First-principles data

* Zr2TlC (P63/mmc), holes: r²SCAN+SOC (remark: The undoped crystal's own electrons and holes change the coefficient by 10 μV/K or more up to 10²¹ per cm³ at 300 K, up to 10²¹ at 600 K and up to 10²¹ at 900 K, and the second set's often at heavier doping and lower temperature too. Those values hang on the overlap, and on giving electrons and holes the same relaxation time. r2SCAN can close a real gap. HSE06 gives these bands no gap) (S²σ/τ)_max at T = 300 K 3.5 ×10¹⁰ W/(m K² s), (S²σ/τ)_max at T = 600 K 7.9 ×10¹⁰ W/(m K² s), (S²σ/τ)_max at T = 900 K 11 ×10¹⁰ W/(m K² s)
* C12H14Br2SiZr (C2/c, No. 15): r2SCAN r²SCAN bandgap excluding SOC 2.79 eV
* RhNiRbS3 (P21/m, No. 11): r2SCAN principal component of the electric field gradient at the rubidium site -5.05 ×10²¹ V/m², asymmetry parameter of the electric field gradient at Rb 0.66, absolute value of the nuclear quadrupole coupling constant of rubidium 16.3 MHz, highest Rb NQR frequency 8.73 MHz, principal component of the electric field gradient at the nickel site -4.28 ×10²¹ V/m², asymmetry parameter of the electric field gradient at Ni 0.35
* PtGeTe (P213, No. 198): r²SCAN+SOC (remark: doubtful: it includes the strain energy of another functional's geometry) formation enthalpy -0.46 eV per atom
* Pa2SrBa3O9 (C2, No. 5): r²SCAN shifted to the HSE06 gap+SOC refractive index at 25° from [001] at a wavelength of 589 nm 1.94, refractive index at 589 nm in a direction 25° from the a axis 1.95, RI at 589 nm (along b) 1.96
* Sc2YN3 (P-3m1, No. 164), substitutional Co impurity at the Sc site: r²SCAN with HSE06 band edges (+/0) defect level above the top of the valence band 0.13 eV, (+/0) defect level below the bottom of the conduction band 0.78 eV, (0/-) defect level above the top of the valence band 0.66 eV, (0/-) defect level below the bottom of the conduction band 0.26 eV
* Al2GaPtSc3Ge2 (Amm2, No. 38): r2SCAN plasma energy 3.11 eV, vF,rms 3.72 ×10⁵ m/s, ρλ 20.6 ×10⁻¹⁶ Ω m², minimum unscreened plasma frequency 2.72 eV, ħω_p (max) 3.42 eV, ρλ along the most favorable axis 17.3 ×10⁻¹⁶ Ω m²
* AlIn3N4(0 1 0) (Cm, No. 8): r2SCAN surface energy 1.54 J/m²
* Ta2LuYN4 (P-3m1, No. 164), (1+1) SL: r2SCAN DOS near EF (about ±0.4 eV) 0.030 states/eV per atom
* vanadium disulfide (R-3m, No. 166): r2SCAN average vanadium spin moment with its induced spin polarisation included 0.98 Bohr magnetons
* trigonal La2O2S(01-11)/cubic NaCl(100) junction, coincidence cell 2: r²SCAN+rVV10 ideal work of separation (W_sep) 0.520 J/m², closest atomic contact across the interface 2.33 Å, potential step due to the interface dipole 0.269 eV
* W2CuYO8 (P-1, No. 2), holes: r²SCAN+SOC (remark: The undoped crystal's own electrons and holes change the coefficient by 10 μV/K or more up to 10¹⁸ per cm³ at 900 K, and the second set's often at heavier doping and lower temperature too. Those values hang on the gap, and on giving electrons and holes the same relaxation time. r2SCAN usually makes a gap too narrow. HSE06 gives these bands a gap of 2.35 eV) thermoelectric power (TEP) at 600 K with doping of 1e+18 per cubic centimetre 752 μV K⁻¹, thermoelectric power (TEP) at 600 K with doping of 1e+19 per cubic centimetre 554 μV K⁻¹, thermoelectric power (TEP) at 600 K with doping of 1e+20 per cubic centimetre 357 μV K⁻¹, thermoelectric power (TEP) at 600 K with doping of 1e+21 per cubic centimetre 166 μV K⁻¹
* Ni3In7 (Im-3m), (110) surface, no spin: r2SCAN surface energy 0.98 J/m²
* KW2O9As (P212121, No. 19): r2SCAN E_above_hull 0.0 meV/atom, cohesive energy (E_coh) 5.57 eV per atom, density 5.37 g/cm³, ΔEf with SOC -2.077 eV per atom [experiment: density = 5.457 g/cm³ (orthorhombic, calculated from X-ray cell)]
* ScGa2AlN4 (P3m1): PBEsol elastic stiffness c13 109.4 GPa, elastic stiffness c33 300.8 GPa, elastic stiffness c44 51.51 GPa, Poisson's ratio (Voigt–Reuss–Hill average) 0.316, polycrystalline longitudinal elastic wave velocity vl 7.659 km/s, transverse acoustic velocity vT in polycrystalline form 3.974 km/s
* Zr2HfScP4 (P2/m, No. 10): r2SCAN elastic tensor component C46 39.6 GPa
* La12InSn3 (P4/mmm): r2SCAN shear modulus of elasticity 24.6 GPa, Young's modulus of elasticity 61.1 GPa, Poisson's coefficient ν 0.24, density 6.86 g/cm³, bulk modulus B 39.5 GPa, universal anisotropic index 0.32
* Re2C (P63/mmc): BLYP isotropic shear modulus 232 GPa, E (polycrystalline average) 572 GPa, Poisson's ratio of a randomly oriented polycrystal 0.233, elastic stiffness c11 640 GPa, elastic stiffness c12 195 GPa, elastic stiffness c13 181 GPa
* Al2La2Ge(0 0 1) (Cmcm, No. 63), Al2La2Ge termination above Al2La2Ge: r2SCAN mean tensile surface stress (τ11 + τ22)/2 1.2 N/m
* Mo2W2Nb3 (R-3m, No. 166): PBEsol elastic stiffness c33 362.6 GPa, elastic stiffness c44 123.0 GPa, Poisson's ratio (Voigt–Reuss–Hill average) 0.319, polycrystalline longitudinal elastic wave velocity vl 5.642 km/s, transverse acoustic velocity vT in polycrystalline form 2.910 km/s, Debye temperature derived from elastic moduli 383.3 K
* Rb2Cu2PaSe4 (C2/m): r²SCAN+rVV10 Cu–Se nearest-neighbor distance 2.46 Å, Pa–Se nearest-neighbor distance 2.85 Å, Rb–Se nearest-neighbor distance 3.38 Å
* V2Pd3S8 (P-3m1, No. 164): r²SCAN+rVV10 ratio of bulk to shear moduli (K/G) 2.09, longitudinal acoustic velocity 2.96 km/s, transverse speed of sound 1.60 km/s, vm 1.79 km/s, ΘD 189 K, minimum phonon thermal conductivity 0.43 W/(m K)
* Sc2CuPd (Fm-3m, No. 225): vdW-DF2 DOS near EF (about ±0.2 eV) 0.828 states/eV per atom, average Fermi velocity 4.341 10⁵ m/s
* rhombohedral LaAlO3(10-14) deposited on cubic CeO2(110): r²SCAN+rVV10 with HSE06 band edges VBO (LaAlO3 − CeO2) 0.145 eV, CBO (LaAlO3 − CeO2) 1.91 eV
* alpha-cadmium diphosphide, substitutional Ni impurity at the P site (site 2 of 2), substituted fraction x = 1/16: r2SCAN (remark: doubtful) total spin moment ms of the cell 0.333 Bohr magnetons, highest spin moment of any atom 0.144 Bohr magnetons
* Rh6CeGe4 (P-6m2, No. 187): r2SCAN n(Ge 4s) per atom summed over filled states 1.3, germanium 4s band centre (filled states only, Fermi level at zero) -9.43 eV, n(Ge 4p) per atom summed over filled states 2.6, germanium 4p band centre (filled states only, Fermi level at zero) -4.08 eV
* 1T-vanadium diselenide, +1.5% shear, axes [1-100] and [11-20]: HISS (remark: doubtful: the cells may be in different spin or electronic states, so their differences needn't come from the stated change) highest spin moment of any atom 1.529 Bohr magnetons
* LaTaRh2Sb2 (Pmn21): r2SCAN absolute value of the nuclear quadrupole coupling constant of tantalum 292 MHz, highest Ta NQR frequency 59.7 MHz
* CeO2H2Cl (P21/m, No. 11): r²SCAN+U conduction-band effective mass along b 38 m0
* Al2Pd9Sc (P4/mmm, No. 123): r2SCAN ρλ product along the least favorable axis 17.3 ×10⁻¹⁶ Ω m²
* Pt2FeZr (P4/mmm, No. 123): r2SCAN plasma energy 4.12 eV, vF,rms 5.24 ×10⁵ m/s, ρλ 17.0 ×10⁻¹⁶ Ω m², minimum unscreened plasma frequency 3.85 eV, ħω_p (max) 4.60 eV, ρλ along the most favorable axis 15.3 ×10⁻¹⁶ Ω m²
* FeSc2GeC (P4/mmm, No. 123): r2SCAN net spin moment 0.00 μ_B/atom